Simulation summary

Compound & Symmetry & Functional & Result \\
\hline
tetragonal InCrF$_4$ & P4/mmm & r2SCAN & splitting between the top two valence bands at the VBM 0.31 eV; minimum interband spacing to the next-higher band over near-edge electron states 0.75 eV; minimum energy spacing between the highest and second-highest valence bands near the band edge 0.01 eV \\
Pb3SnS3I2 & P3m1 & r2SCAN+rVV10 & splitting between the top two valence bands at the VBM 0.80 eV; minimum interband spacing to the next-higher band over near-edge electron states 0.82 eV; minimum energy spacing between the highest and second-highest valence bands near the band edge 0.58 eV \\
tetragonal RuBi$_4$I$_2$ & I4/m & r2SCAN+rVV10 & splitting between the top two valence bands at the VBM 0.64 eV; minimum interband spacing to the next-higher band over near-edge electron states 0.00 eV; minimum energy spacing between the highest and second-highest valence bands near the band edge 0.16 eV; larger of the average electron and hole effective masses 3.46 m₀ \\